Simulation summary

| Formula | Symmetry | Case | Theory | Electronic heat capacity coefficient γ [mJ/(mol K²)] |
|---|---|---|---|---|
| MoSi2W3 | Fmm2, No. 42 | uniaxial [100] strain of -2% | PBEsol+DMFT | 8.562 |